Task: estimate the HSE06 result for Ni2Cu2Zn3Sn (I-42d).
Answer: unit cell volume 426.2 Å³ and number of atoms in the cell 32

Task: estimate the r2SCAN result for Tm3Cu3Sb4 (I-43d, #220).
Answer: unit cell volume (40 atoms) 850.4 Å³

Q: What does rigid-ion Morse (force field) give for Mn2ZrTiO6 (R3, #146) (remark: not the ground state)?
A: The unit cell volume (hexagonal axes, 30 atoms) is 357.8 Å³ and the volume per atom is 11.93 Å³.

Task: estimate the PET-OMat-S (machine-learned potential) result for RhPt2Ni (P3m1, #156).
Answer: unit cell volume (Z = 1) 57.21 Å³

Task: estimate the r2SCAN result for Co3NiB4 (Cm, #8).
Answer: unit cell volume (16 atoms) 123.1 Å³

Q: What does r2SCAN give for RaAg2Au4 (Pmc2_1, #26)?
A: The unit cell volume is 623.0 Å³, the number of atoms in the cell is 28 and the volume per atom is 22.25 Å³.

Q: What does SevenNet-l3i5 (machine-learned potential) give for ScTiZr6Cu4 (I4mm)?
A: The unit cell volume (24 atoms) is 454.8 Å³ and the volume per atom is 18.95 Å³.

Task: estimate the r2SCAN result for Cs2YMg3F12 (R-3m, #166).
Answer: unit cell volume (hexagonal axes, Z = 3) 895.3 Å³

Q: What does r2SCAN give for Ni3CuSi2 (P6/mmm, #191)?
A: The unit cell volume is 76.07 Å³ and the number of atoms in the cell is 6.

Task: estimate the PBEsol result for Ag2Zn2Sn (P4/mbm, #127).
Answer: unit cell volume 176.8 Å³, number of atoms in the cell 10 and volume per atom 17.68 Å³

Task: estimate the PBEsol result for InGaAl2Sb2As2 (Cm).
Answer: unit cell volume 347.5 Å³ and number of atoms in the cell 16

Q: What does MACE-MPA-0 (machine-learned potential) give for InGa2N3 (Imm2, #44)?
A: The unit cell volume is 155.5 Å³ and the number of formula units Z is 2.